r2SCAN+rVV10 predicts that GeSb3Se6 (R3) has a nearest neighbours (Ge–Se) of 2.47 Å and a nearest neighbours (Sb–Se) of 2.60 Å. r2SCAN predicts that Li3NpV2S6 (C2/m, #12) has a nearest neighbours (V–S) of 2.46 Å, a nearest neighbours (Li–S) of 2.51 Å and a nearest neighbours (Np–S) of 2.65 Å. r2SCAN gives CePu2O6 (P-3m1, #164) a nearest neighbours (Pu–O) of 2.33 Å and a nearest neighbours (Ce–O) of 2.34 Å. r2SCAN+rVV10 gives Rb3TlAs2 (Ibam, #72) a nearest neighbours (Tl–As) of 2.81 Å and a nearest neighbours (Rb–As) of 3.43 Å. r2SCAN predicts that La5Mg4Cu4 (I4/m) has a nearest neighbours (Mg–Cu) of 2.67 Å and a nearest neighbours (La–Cu) of 2.92 Å. r2SCAN+rVV10 predicts that Rb2NaInCl6 (Fm-3m, #225) has a nearest neighbours (In–Cl) of 2.50 Å, a nearest neighbours (Na–Cl) of 2.67 Å and a nearest neighbours (Rb–Cl) of 3.66 Å. r2SCAN predicts that YHfCo4 (F-43m) has a nearest neighbours (Co–Co) of 2.47 Å, a nearest neighbours (Hf–Co) of 2.91 Å and a nearest neighbours (Y–Co) of 2.91 Å. r2SCAN+U predicts that BaInMoF6 (P-3) has a nearest neighbours (Mo–F) of 2.07 Å, a nearest neighbours (In–F) of 2.62 Å and a nearest neighbours (Ba–F) of 2.69 Å. r2SCAN predicts that PbTi3O7 (P21/m, #11) has a nearest neighbours (Ti–O) of 1.76 Å and a nearest neighbours (Pb–O) of 2.34 Å. r2SCAN gives Hf3TiAs2P2 (P3m1) a nearest neighbours (Ti–P) of 2.46 Å, a nearest neighbours (Hf–P) of 2.56 Å, a nearest neighbours (Ti–As) of 2.67 Å and a nearest neighbours (Hf–As) of 2.74 Å. r2SCAN+rVV10 predicts that TlAgPbCl4 (P21/m, #11) has a nearest neighbours (Ag–Cl) of 2.45 Å, a nearest neighbours (Pb–Cl) of 2.86 Å and a nearest neighbours (Tl–Cl) of 3.00 Å. r2SCAN predicts that HP3-silicon disulfide has a nearest neighbours (Si–S) of 2.14 Å.